DFT results

We ran r²SCAN on GdBiTe3 (R3m) (remark: the magnetic order is undecided) and found that its net magnetization is 1.40 μB per atom. When hexagonal Na₃Ca₃P₂Sb (P6̄2m) (in the unit cell of Na₃Sr₃P₂Sb) is calculated with PBEsol (remark: doubtful), the average electronic part of the relative permittivity is 9.271 and the direction-averaged n(0) is 3.045.